DFT results

1. Ta2Cr3Si [R-3m]: r²SCAN ρλ figure of merit along the worst transport axis 24.0 ×10⁻¹⁶ Ω m²
2. Sr2Pd4AuSb3 [P-4m2]: r²SCAN ρλ figure of merit along the worst transport axis 27.3 ×10⁻¹⁶ Ω m²
3. Mo4BeB3 [Pmm2]: r²SCAN ρλ figure of merit along the worst transport axis 12.4 ×10⁻¹⁶ Ω m²
4. LaAu2GaAl4 [P4/nmm]: r²SCAN ρλ figure of merit along the worst transport axis 43.7 ×10⁻¹⁶ Ω m²
5. Sc3Hf5N8 [R-3m]: r²SCAN ρλ figure of merit along the worst transport axis 10.6 ×10⁻¹⁶ Ω m²
6. Y5PdS4 [C2/m]: r²SCAN ρλ figure of merit along the worst transport axis 45.8 ×10⁻¹⁶ Ω m²
7. LaCo4Si4 [I4/m]: r²SCAN ρλ figure of merit along the worst transport axis 36.9 ×10⁻¹⁶ Ω m²
8. La6AuZn5 [Immm]: r²SCAN ρλ figure of merit along the worst transport axis 21.2 ×10⁻¹⁶ Ω m²
9. CaMg4Ag [Pmma]: r²SCAN ρλ figure of merit along the worst transport axis 24.5 ×10⁻¹⁶ Ω m²
10. ScZn12 [I4/mmm]: r²SCAN ρλ figure of merit along the worst transport axis 19.8 ×10⁻¹⁶ Ω m²
11. NiAu6Zn12 [R-3m]: r²SCAN ρλ figure of merit along the worst transport axis 17.1 ×10⁻¹⁶ Ω m²
12. Ca8Pt2Si [Cm]: r²SCAN ρλ figure of merit along the worst transport axis 104 ×10⁻¹⁶ Ω m²
13. Ni5Rh2Pd2 [P-1]: r²SCAN ρλ figure of merit along the worst transport axis 9.49 ×10⁻¹⁶ Ω m², current spin polarisation P 37 %
14. Sr2ZnAs2 [P-6m2]: r2SCAN+rVV10 ρλ figure of merit along the worst transport axis 728 ×10⁻¹⁶ Ω m²
15. Mg2Pd8Al [C2/m]: r²SCAN ρλ figure of merit along the worst transport axis 26.0 ×10⁻¹⁶ Ω m²
16. Sr4AuN2 [Cmcm]: r2SCAN+rVV10 ρλ figure of merit along the worst transport axis 145 ×10⁻¹⁶ Ω m²
17. TiNbAu [P21/m]: r²SCAN ρλ figure of merit along the worst transport axis 27.6 ×10⁻¹⁶ Ω m²
18. Sc6Pd5Au [Cmmm]: r²SCAN ρλ figure of merit along the worst transport axis 8.98 ×10⁻¹⁶ Ω m²
19. Ni2Au8Zn [C2/m]: r²SCAN ρλ figure of merit along the worst transport axis 13.4 ×10⁻¹⁶ Ω m²
20. YNi2Zn5 [Immm]: r²SCAN ρλ figure of merit along the worst transport axis 13.5 ×10⁻¹⁶ Ω m²
21. Ni2PtGa [P4/mmm]: r²SCAN ρλ figure of merit along the worst transport axis 16.0 ×10⁻¹⁶ Ω m², current spin polarisation P 6 %
22. PdSe2 [C2/m]: r²SCAN ρλ figure of merit along the worst transport axis 32.5 ×10⁻¹⁶ Ω m²
23. Ba4Pd2O [I4/mmm]: r²SCAN ρλ figure of merit along the worst transport axis 41.2 ×10⁻¹⁶ Ω m²
24. Ag8Zn3Al2 [C2/m]: r²SCAN ρλ figure of merit along the worst transport axis 18.7 ×10⁻¹⁶ Ω m²